Simulation summary

LDA gives Ir2InGa [P4/mmm] a unit cell volume (4 atoms) of 59.88 Å³ and a volume per atom of 14.97 Å³.
BEEF-vdW predicts that CuTiW [P4/nmm, no. 129] has a unit cell volume of 89.84 Å³, a number of formula units Z of 2 and a volume per atom of 14.97 Å³.
rev-vdW-DF2 gives β-zirconium(II) iodide a unit cell volume of 381.4 Å³ and a number of formula units Z of 4.
rev-vdW-DF2 predicts that MoSe2Te2Zr [P-3m1, no. 164] has a unit cell volume of 297.7 Å³, a number of atoms in the cell of 12 and a volume per atom of 24.81 Å³.
r²SCAN0 predicts that K2PdSe10 [Pbam] has a unit cell volume of 1578 Å³ and a number of atoms in the cell of 52.
r2SCAN predicts that GeO4W [Pnna, no. 52] has a unit cell volume of 315.4 Å³ and a number of atoms in the cell of 24.
AM05 gives LuTaO4 [P-4m2] a unit cell volume of 65.15 Å³, a number of atoms in the cell of 6 and a volume per atom of 10.86 Å³.
r²SCAN+rVV10 predicts that C13H10F3NO2 [P-1, no. 2] has a unit cell volume of 519.7 Å³ and a number of formula units Z of 2.